Calculated properties

Formula; Space group; Theory; Result
InRuY2; No. 123; r²SCAN; "unit-cell volume 92.72 Å³; number of atoms in the cell 4; volume per atom 23.18 Å³"
AlBHgO6Sn; No. 146; SevenNet-l3i5 (machine-learned potential); "cell volume (hexagonal axes, Z = 3) 373.7 Å³; volume per atom 12.46 Å³"
AlGaPSb; Cc; r²SCAN; cell volume (16 atoms) 389.7 Å³
LaPRu; No. 194; SCAN; cell volume V (Z = 2) 122.9 Å³
MgTiNb2S6; R-3; r²SCAN; "unit cell volume (hexagonal axes) 568.2 Å³; number of atoms in the cell 30; volume per atom 18.94 Å³"
BiHgLi6; No. 187; r²SCAN+rVV10; "volume of the unit cell 162.3 Å³; number of atoms in the cell 8"
La2LuO6Y; No. 8; SevenNet-l3i5 (machine-learned potential); "volume of the unit cell 304.3 Å³; number of formula units Z 2"
CrMg2O8S; No. 38; CHGNet 0.3.0 (machine-learned potential); "volume of the conventional unit cell 287.5 Å³; number of formula units Z 2; volume per atom 11.98 Å³"
B2Rh5SnZn2; No. 127; r²SCAN; "cell volume V 262.2 Å³; number of formula units Z 2"
F12Li3Na3V2; No. 167; r²SCAN+U; "volume of the unit cell (hexagonal axes) 2803 Å³; number of formula units Z 12"
Ag4MnO3S; No. 1; r²SCAN+rVV10; "volume of the conventional unit cell (Z = 8) 1070 Å³; volume per atom 14.86 Å³"
Cd2ZnCl6; C2/m; PBE+D3(BJ); "volume of the conventional unit cell 429.8 Å³; number of atoms in the cell 18"
InGa2AlTe4; P3m1; r²SCAN+rVV10; "cell volume 255.1 Å³; number of formula units Z 1"
Sr2HfSnO6; I4/m; SevenNet-l3i5+D3(BJ) (machine-learned potential); "volume of the conventional unit cell 272.0 Å³; number of atoms in the cell 20; volume per atom 13.60 Å³"
HfIn4N8Zr3; No. 107; PET-MAD-S 1.6 (machine-learned potential); "cell volume 397.2 Å³; number of formula units Z 2"
Cd2Pb4Se5Te; No. 164; PBEsol; "unit cell volume 324.4 Å³; number of formula units Z 1"
GeLaRu2Si; No. 107; r²SCAN; unit-cell volume (Z = 2) 183.2 Å³
Ag2AuSe4V; No. 111; SCAN+rVV10; "volume of the unit cell 215.3 Å³; number of atoms in the cell 8"
BaCo2Si2; No. 139; PBE; volume of the unit cell (Z = 2) 188.1 Å³
CrNi6W; No. 25; r²SCAN; "unit cell volume 90.27 Å³; number of formula units Z 1"
Al3Ge2LiY3; No. 189; PET-MAD-S 1.6 (machine-learned potential); "cell volume V 180.9 Å³; number of atoms in the cell 9"
F6HgKNa; No. 149; r²SCAN; unit cell volume (9 atoms) 160.7 Å³
BaCuLaO4; No. 107; r²SCAN; "unit cell volume 196.2 Å³; number of atoms in the cell 14"
GaI4K; No. 14; HSEsol; volume of the unit cell (24 atoms) 1048 Å³
SrCaNCl; R3m; HSE06; "unit cell volume (hexagonal axes) 251.9 Å³; number of atoms in the cell 12"
CaLa4ThO8(NO3)2; P-1; r²SCAN; unit cell volume (Z = 2) 701.4 Å³
Ir5Pd; No. 123; PET-OMat-S (machine-learned potential); unit cell volume (Z = 1) 87.76 Å³
Sr2Ca2SbAsO; I4mm; r²SCAN+rVV10; cell volume V (Z = 2) 362.5 Å³
calcite-type CO3Sr; -; BLYP; "unit cell volume (hexagonal axes) 457.2 Å³; number of atoms in the cell 30"
ordered Mg0.5Hg0.5Te; No. 160; r²SCAN; "unit cell volume (hexagonal axes, 12 atoms) 415.4 Å³; volume per atom 34.62 Å³"
CuSc2Tc; No. 51; r²SCAN; "unit cell volume (8 atoms) 135.8 Å³; volume per atom 16.98 Å³"
Mo13W3; No. 38; r²SCAN; "conventional cell volume 501.8 Å³; number of formula units Z 2"